r²SCAN predicts that the (211) surface of intermetallic MnCu2Ag [Fm-3m] has a surface energy γ of 1.44 J/m^2. HSE06 with spin–orbit coupling predicts that the InAsSb (Sb content 62.5%)/CdMgTe (Cd content 6.25%) interface grown on InAs0.375Sb0.625(110) (remark: a layer has next to no gap) has an E_v(InAs0.375Sb0.625) - E_v(Cd0.0625Mg0.9375Te) of 1.244 eV, a computed bandgap of InAs0.375Sb0.625 of -0.033 eV and a computed bandgap of Cd0.0625Mg0.9375Te of 2.836 eV. r²SCAN predicts that Ta3AlB8 (tantalum aluminum boride) [P6/mmm] has an average volume per atom of 9.0 Å³/atom. GGA-PBEsol gives the (10-10) surface of intermetallic SrMg2Au4Al [R-3m] (d_slab = 3.9 Å) a surface energy γ of 0.96 J/m^2. r²SCAN predicts that intermetallic La5Y2Mg [Fmm2] has an average volume per atom of 34.8 Å³/atom. r²SCAN gives TlPu2F7 (thallium plutonium fluoride) [Cmmm] an abs(m_spin) on Pu (SOC) of 4.21 μ_B. r2SCAN+U+rVV10 gives C8H16CoO12 [P-1] an elastic stiffness C44 of 13.0 GPa, an elastic stiffness C55 of 10.3 GPa, an elastic stiffness C66 of 5.4 GPa, an elastic stiffness C14 of -0.1 GPa, an elastic stiffness C15 of 2.0 GPa and an elastic stiffness C16 of -0.5 GPa. r2SCAN with spin–orbit coupling predicts that MgCd7O8 (magnesium cadmium oxide) [P3m1] (remark: The undoped crystal's own electrons and holes change the coefficient by 10 μV/K or more up to 10¹⁹ per cm³ at 600 K and up to 10²⁰ at 900 K, and the second set's often at heavier doping and lower temperature too. Those values, of which some even have their sign reversed, hang on the gap, and on giving electrons and holes the same relaxation time. r2SCAN usually makes a gap too narrow. HSE06 gives these bands a gap of 1.45 eV) has a Seebeck coefficient S (undoped, DOS scattering, 300 K) of -782 uV/K, a Seebeck coefficient S (undoped, DOS scattering, 600 K) of -363 uV/K and a Seebeck coefficient S (undoped, DOS scattering, 900 K) of -228 uV/K. r2SCAN+rVV10 gives Hf (10-10) on a BaSe (100) substrate a shortest interatomic distance across the interface of 2.89 Å and an interface dipole Δ of 1.75 eV. r²SCAN predicts that VCrPd [P4/nmm] has an unscreened intraband plasma energy of 2.26 eV, a lowest unscreened intraband plasma energy over electric-field directions of 1.62 eV, a lowest plasmon energy ħω_pl of 10.75 eV, a solar-weighted absorptance of an optically thick sample of 40 %, a fraction of daylight transmitted by a 10-nm-thick film of 17 % and a spectral width of the indefinite-permittivity range of 0.00 eV. GGA-PBEsol gives D019 Fe3Ga [P63/mmc] (+1.6% uniaxial strain along [0001]) a net magnetic moment μ of 1.61 Bohr magnetons per atom. r²SCAN predicts that In2F3 (indium fluoride) [P-1] has a slope of E_g versus pressure of 16.7 meV/GPa, a computed slope of E_g versus the natural logarithm of volume of -0.47 eV, a computed a_V (lowest direct gap) of 2.84 eV and a K of 28.3 GPa. r2SCAN+rVV10 predicts that Na8UO6 [R-3] has a Fermi-level DOS including spin-orbit effects of 0.18 per eV per atom. r2SCAN with hybrid band edges gives amorphous Ga0.7Nb0.3O1.8 on top of ML MoS2 (remark: a learned potential made the glass; this method failed its lab check) an electron injection barrier of 1.098 eV and a hole injection barrier of 2.716 eV. r²SCAN gives CoGe2 (cobalt germanide) [Cmce] an unscreened intraband plasma energy of 3.70 eV, a lowest unscreened intraband plasma energy over electric-field directions of 1.69 eV, a solar-weighted absorptance of an optically thick sample of 47 %, a fraction of daylight transmitted by a 10-nm-thick film of 25 % and an avg. Im ε_inter for λ from 800 to 2500 nm of 30. r²SCAN predicts that Sr2RuRhGe2 (strontium ruthenium rhodium germanide) [P-4m2] has a computed energy band gap of 0.00 eV.